At the PBE level, TeMoO6 [P4/mmm] shows a volume of the unit cell of 110.8 Å³ and a number of atoms in the cell of 8. According to r2SCAN, VMoGaC [P6₃mc] has a cell volume of 100.0 Å³ and a number of formula units Z of 2. At the r²SCAN+U level, Cu₅FeSc₅CrO₁₃ [P3m1] shows a conventional cell volume (Z = 1) of 307.0 Å³. At the SevenNet-0 (machine-learned potential) level, Sc₂InN₃ [Immm] shows a volume of the unit cell (Z = 2) of 143.5 Å³ and a volume per atom of 11.95 Å³. At the Stillinger-Weber (force field) level, Zn₂Hg₂SSe₃ [R3m] shows a unit cell volume (hexagonal axes) of 589.3 Å³ and a number of atoms in the cell of 24. At the r2SCAN level, CoNi₃Mn₄ [Im3̄m] shows a volume of the conventional unit cell of 196.4 Å³ and a number of atoms in the cell of 16. According to r2SCAN, Cu₅Ga₃ [Cmmm] has a cell volume (Z = 2) of 202.6 Å³ and a volume per atom of 12.66 Å³. According to PBE, V2O5 [I213] has a volume of the unit cell of 799.1 Å³ and a number of formula units Z of 4. According to r²SCAN+rVV10, Hf₃Zr₃PtLi [R3] has a cell volume (hexagonal axes, Z = 3) of 484.8 Å³. At the PBE0 level, ZnTa2O6 [P42/mnm] shows a cell volume of 206.6 Å³, a number of atoms in the cell of 18 and a volume per atom of 11.48 Å³. At the HSE06 level, Ta₅Al [C2/m] shows a unit cell volume (12 atoms) of 213.9 Å³ and a volume per atom of 17.83 Å³. According to PBE, RbVN₂ [I4̄2d] has a unit cell volume (16 atoms) of 281.3 Å³. At the vdW-DF-cx level, Ca₃S₂Br₂ [I4/mmm] shows a volume of the conventional unit cell of 380.1 Å³ and a number of formula units Z of 2. At the MACE-MPA-0 (machine-learned potential) level, diamond cubic Si shows a cell volume (8 atoms) of 163.4 Å³ and a volume per atom of 20.43 Å³. At the r2SCAN level, EuZnGe [P6₃/mmc] shows a unit cell volume of 135.5 Å³, a number of formula units Z of 2 and a volume per atom of 22.59 Å³. At the r2SCAN level, YOBr [R3̄m] shows a cell volume V (hexagonal axes) of 388.6 Å³, a number of formula units Z of 6 and a volume per atom of 21.59 Å³.